Calculated properties

[Meep, on r2SCAN] Cr2TiS4 (space group C2/m, monoclinic): wire-grid polarizer extinction ratio at 365 nm = 19.0 dB, pass-axis transmittance of the wire grid at 365 nm = 70 %